Simulation summary

Q: What does r²SCAN+U give for FeCrIrO6 in P-31c?
A: The bulk modulus is 189 GPa.

Q: What does r²SCAN give for SrAu2In5 in Immm, No. 71?
A: The resistivity times mean free path along worst axis is 22.2 ×10⁻¹⁶ Ω m².

Task: estimate the r²SCAN+rVV10 result for NaScSn2Cl8 in P2/m, No. 10.
Answer: quadrupole coupling size (Sc) 6.84 MHz, highest NQR line (Sc) 1.44 MHz, field gradient Vzz (Sn) -4.73 ×10²¹ V/m² and field gradient's asymmetry (Sn) 0.43

Q: What does r²SCAN give for Ta3V7Si6 in P-62m, No. 189?
A: The resistivity times mean free path along worst axis is 37.6 ×10⁻¹⁶ Ω m² and the spin polarisation of current is -21 %.

Task: estimate the MACE-MPA-0 (machine-learned potential) result for a Bi atom occupying a Cd lattice site (site 3 of 3) in MgCd5Te6 in P2, No. 3 (1/10 substitution).
Answer: substitution energy 1.64 eV

Q: What does r²SCAN give for Sc3Se3S in I4132?
A: The field gradient Vzz (S) is -0.17 ×10²¹ V/m², the field gradient's asymmetry (S) is 0.00, the quadrupole coupling size (S) is 0.289 MHz and the highest NQR line (S) is 0.145 MHz.

Q: What does r²SCAN give for Ca2YSc in P4mm?
A: The density is 2.51 g/cm³.

Q: What does HSE give for In2Al2N3Sb in Pmm2?
A: The lowest optical phonon at the zone centre (negative if imaginary) is 43.91 cm⁻¹.

Q: What does r²SCAN give for CaCO3 in P321, No. 150?
A: The elastic constant (C11) is 152 GPa, the elastic constant (C12) is 66.2 GPa, the elastic constant (C13) is 58.6 GPa, the elastic constant (C33) is 96.7 GPa, the elastic constant (C44) is 24.3 GPa and the elastic constant (C14) is 18.0 GPa.

Task: estimate the r²SCAN+U result for Ca2Mo3O8 in P63mc, No. 186 (absolute temperature 300 K).
Answer: lattice thermal conductivity within one 100 nm grain (a) 5.0 W/(m K), lattice thermal conductivity within one 100 nm grain (b) 5.0 W/(m K) and lattice thermal conductivity within one 100 nm grain (c) 2.9 W/(m K)

Q: What does r²SCAN with HSE06 band edges give for interstitial H in BaBi2O6 in P-31m (in equilibrium with the phases into which the crystal would decompose) (remark: further charges may be stable)?
A: The formation energy with Fermi level in mid gap is -0.42 eV.

Task: estimate the r²SCAN+rVV10 result for ordered W0.5Mo0.5Te1.5Se0.5 in P-6m2, No. 187.
Answer: volume 24.3 Å³ per atom